Calculated properties

Ho₆Ni₂Ga (space group Immm) | r2SCAN meta-GGA | g(E_F): 0.80 per eV per atom
BaSrAuGe₃ (space group Fmmm) | r2SCAN meta-GGA | g(E_F): 0.17 per eV per atom